First-principles data

According to HSE06 hybrid DFT, Y2FePt3Si4 (No. 115) has an enthalpy of formation of -1.01 eV/atom.
According to HSE06+D3(BJ), In5Ga3Te4Se4 (Cm) (remark: doubtful: it includes the strain energy of another functional's geometry) has an enthalpy of formation of -0.44 eV/atom.
According to r2SCAN meta-GGA, ZrNi4Sn (No. 216) has an enthalpy of formation of -0.36 eV/atom.
According to r2SCAN meta-GGA, KIrAsO6 (No. 149) has an enthalpy of formation of -1.19 eV/atom.
At the r2SCAN meta-GGA level, Zr3GaC (No. 63) shows an enthalpy of formation of -0.78 eV/atom.
In experiments on UPb (phase not stated), the formation enthalpy is -37.6 kJ/mol (298 K). According to r2SCAN meta-GGA, UPb (No. 141) has an enthalpy of formation of -0.06 eV/atom.
In the lab, CdSiO3 (monoclinic, P21/c) shows a formation enthalpy of -1189 kJ/mol (298 K). At the DFT-LDA level, CdSiO3 (No. 221) (remark: doubtful: it includes the strain energy of another functional's geometry) shows an enthalpy of formation of -2.18 eV/atom.
According to r2SCAN meta-GGA, CaYIn (No. 156) has an enthalpy of formation of -0.48 eV/atom.
At the MACE-MPA-0 (machine-learned potential) level, SrAl2Ge2O8 (No. 147) shows an enthalpy of formation of -2.63 eV/atom.
According to r2SCAN meta-GGA, γ-Mg2GeO4 has an enthalpy of formation of -2.57 eV/atom.
According to r2SCAN meta-GGA, ZrNbMn (No. 107) has an enthalpy of formation of 0.08 eV/atom.
At the r2SCAN meta-GGA level, KY(SeO4)2 (No. 12) shows an enthalpy of formation of -1.69 eV/atom.
At the DFT (PBEsol) level, NaBiS2 (No. 160) shows an enthalpy of formation of -0.74 eV/atom.
At the r2SCAN meta-GGA level, a random solid solution of CuIn0.375Ga0.625Se2 (No. 122) shows an enthalpy of formation of -0.56 eV/atom.
At the r2SCAN meta-GGA level, a random alloy of Al0.923B0.077P (F-43m) shows an enthalpy of formation of -0.67 eV/atom.
According to BLYP, olivine LiMnPO4 has an enthalpy of formation of -2.17 eV/atom.